Computed values

Rb2MoS4(100) surface (Pnma), terminated by RbS2 over S, a half layer of Mo and Rb, from the bulk band edges by HSE06 -> surface ionization energy 6.19 eV
B3P2Sb (P3m1) by r²SCAN -> elastic constant C44 116.3 GPa, Poisson's ratio (Hill average) 0.153, Vickers hardness (empirical estimate) 19.04 GPa, longitudinal speed of sound in a polycrystal 8.413 km/s, transverse speed of sound in a polycrystal 5.386 km/s, elastic Debye temperature 735.1 K